AlLa₂Mg₃Ni₂ [Cm, monoclinic] was studied in r2SCAN, where its free-carrier plasma frequency equals 2.57 eV, its RMS Fermi velocity equals 3.50 ×10⁵ m/s, its electrical resistivity times electron MFP equals 27.8 ×10⁻¹⁶ Ω m², its smallest principal plasma frequency equals 1.91 eV, its ωp,max equals 3.38 eV and its product of resistivity and electron mean free path along the most favourable axis equals 17.3 ×10⁻¹⁶ Ω m².